Within r2SCAN meta-GGA, TiV2C3 (C2/m) is found to have a ΔE<sub>f</sub> of -0.69 eV/atom.